Calculated properties

| formula | symmetry | system | method | result |
|---|---|---|---|---|
| quartz-type GeO2 | - | complex formed by an interstitial hydrogen atom and hafnium substituting for germanium | r2SCAN meta-GGA | metastable transition level above valence band (+1/0) 4.35 eV |
| monoclinic Ga2O3 | - | complex formed by germanium substituting for gallium and chlorine substituting for oxygen | r2SCAN meta-GGA | metastable transition level above valence band (+2/+1) 3.03 eV; metastable transition level above valence band (+1/0) 2.79 eV |
| monoclinic HfO2 | P21/c | C on O's site next to In on Hf's site | HSE06 hybrid DFT | metastable transition level above valence band (+4/+3) 1.71 eV; metastable transition level below conduction band (+4/+3) 3.98 eV; metastable transition level above valence band (+1/0) 3.09 eV; metastable transition level below conduction band (+1/0) 2.60 eV; metastable transition level above valence band (0/-1) 3.41 eV; metastable transition level below conduction band (0/-1) 2.27 eV |
| cubic Y2O3 | - | complex formed by silicon substituting for yttrium and silicon substituting for yttrium | r2SCAN meta-GGA | metastable transition level above valence band (+2/+1) 3.92 eV |